{"compound": "Hf₅Si₃B(11-22) surface", "space_group": "P6₃/mcm, No. 193", "method": "DFT (r2SCAN)", "surface energy σ [J/m2]": 2.1}
{"compound": "MnZn₂", "space_group": "I4₁/amd, No. 141", "method": "DFT (r2SCAN)", "ratio of absorption cross-section to particle volume for a small sphere suspended in water at wavelengths of 400 to 700 nm [μm²/μm³]": 17, "ratio of absorption cross-section to particle volume for a small sphere suspended in water at wavelengths of 700 to 1350 nm [μm²/μm³]": 4.2}
{"compound": "C11H14N4O5", "space_group": "P-1", "method": "r2SCAN+rVV10", "effective electron mass at 12° to the [110] direction [m0]": 4.3, "effective electron mass at 11° to the [1−10] direction [m0]": 13, "electron m* at 15° relative to the a–b plane normal [m0]": 16}
{"compound": "Cu₄TaO₄", "space_group": "P2, No. 3", "method": "DFT (r2SCAN)", "V/N [Å³ per atom]": 13}